Computed values

ZrVS4 [P-3m1] | HSE06 (remark: another spin order may be lower) | net moment per formula unit: 1.01 μB
tetragonal RbK2Mn2F7 [I4/mmm] | r²SCAN+U | total magnetic moment: 0.00 μB per formula unit
Si<sub>2</sub>C<sub>2</sub>H [P-3m1] | r²SCAN+rVV10 | total magnetic moment: 0.00 μB/formula unit
Na<sub>4</sub>SiO<sub>4</sub> (tetrasodium orthosilicate) [P-42<sub>1</sub>c] | r2SCAN | magnetic moment: 0.00 μB per formula unit
Co<sub>4</sub>MgGe [P-6m2] | WC (remark: another spin order may be lower) | total magnetic moment: 4.00 μB per formula unit
Ba<sub>3</sub>Y<sub>4</sub>O<sub>9</sub> [R32] | PBE | magnetic moment: 0.00 μB per formula unit
Ga<sub>3</sub>Al<sub>4</sub>SbAs<sub>6</sub> [Imm2] | HSE06 | total magnetic moment: 0.00 μB per formula unit
KCuTe<sub>2</sub> [P4/nmm] | LDA | total spin moment: 0.00 μB/formula unit